Computed values

| Crystal | Symmetry | System | Functional | Remark | Result |
|---|---|---|---|---|---|
| polar orthorhombic ZrO₂ | - | holes | PBEsol on HSE06 bands with spin–orbit coupling | - | μ_drift (∥ a, 300 K) 18 cm² V⁻¹ s⁻¹; drift mobility along the b axis at 300 K 3.7 cm² V⁻¹ s⁻¹; 300 K charge-carrier drift mobility parallel to the c-axis 8.8 cm² V⁻¹ s⁻¹ |
| InP | - | holes | PBEsol on HSE06 bands with spin–orbit coupling | - | drift mobility μd at T = 300 K 200 cm² V⁻¹ s⁻¹; 300 K thermoelectric weighted mobility (μW) 170 cm² V⁻¹ s⁻¹; carrier diffusion coefficient at 300 K 5.2 cm²/s; carrier momentum relaxation time τm at T = 300 K 63 fs; percentage of resistivity due to acoustic-phonon scattering, rounded to the nearest 5 percent 25; conductivity effective mass at 300 K 0.56 m0 |
| B₄C | Cm, monoclinic | n-type conduction | PBEsol on HSE06 bands | Along at least one direction, the mobility isn't converged; The power factor isn't converged with the carriers' mesh of wavevectors | drift mobility μd at T = 300 K 300 cm² V⁻¹ s⁻¹; 300 K thermoelectric weighted mobility (μW) 600 cm² V⁻¹ s⁻¹; carrier diffusion coefficient at 300 K 7.8 cm²/s; carrier momentum relaxation time τm at T = 300 K 110 fs; conductivity effective mass at 300 K 0.67 m0; multivalley density of states effective mass (300 K) 1.6 m0 |
| moissanite-6H (SiC) | - | n-type conduction | PBEsol on HSE06 bands | - | μ_drift (∥ a, 300 K) 600 cm² V⁻¹ s⁻¹; 300 K charge-carrier drift mobility parallel to the c-axis 78 cm² V⁻¹ s⁻¹ |
| stibnite Sb₂S₃ | Pnma, orthorhombic | holes | PBEsol on HSE06 bands with spin–orbit coupling | - | drift mobility μd at T = 300 K 43 cm² V⁻¹ s⁻¹; 300 K thermoelectric weighted mobility (μW) 23 cm² V⁻¹ s⁻¹; carrier diffusion coefficient at 300 K 1.1 cm²/s; carrier momentum relaxation time τm at T = 300 K 19 fs; percentage of resistivity due to acoustic-phonon scattering, rounded to the nearest 5 percent 5; conductivity effective mass at 300 K 0.76 m0 |